Cu4Ac3Si4 in Immm was studied in GGA-PBEsol, where its magnetic moment equals 0.00 μB per formula unit.

Within r²SCAN, Al6Co5Cr in Cmmm is found to have a net magnetic moment per f.u. of 4.03 μ_B.

Within GGA-PBE, Ca2LaPt in Pnma is found to have a net magnetic moment of 0.00 μB per formula unit.

Na2LuScO4 in P2/m was studied in HSE06, where its magnetic moment equals 0.00 μB/formula unit.

Within r²SCAN+rVV10, Tl3AsS3 in R3m is found to have a magnetic moment per formula unit of 0.00 μB.

Within r²SCAN+rVV10, PtSbI in P4_2/mmc is found to have a total spin moment of 0.00 μB/formula unit.

Within r²SCAN+U, Sr2FeNpO6 in P21/c is found to have a net magnetic moment of 5.0 μB/formula unit.

γ-GaSe in R3m was studied in r²SCAN, where its net moment equals 0.00 μB/formula unit.